Computed values

hexagonal iron germanide
functional: DFT (r2SCAN)
spin moment per Fe atom: 2.35 μB
lab value: ordered moment 1.67 μB (hexagonal, for Fe, 4.2 K)

Fe2Ca3Si3O12 garnet
functional: r2SCAN0
spin moment per Fe atom: 4.17 μB

L12 FePd3 [Pm-3m]
functional: HSEsol
spin moment per Fe atom: 3.81 μB
spin moment per Pd atom: 0.36 μB
lab value: ordered moment 2.73 μB (Cu3Au type, for Fe, 300 K, neutron diffraction and magnetization), ordered moment 0.35 μB (AuCu3 type, for Pd)

Fe4CaSb12 skutterudite
functional: PBE0
spin moment per Fe atom: 2.10 μB